Calculated properties

Q: What does DFT (r2SCAN) give for Sr3Si4 (Immm)?
A: The magnetic moment per formula unit is 0.00 μB.

Task: estimate the rSCAN result for HfRu2Cd (P4/mmm) (remark: another spin order may be lower).
Answer: magnetic moment per formula unit 0.75 μB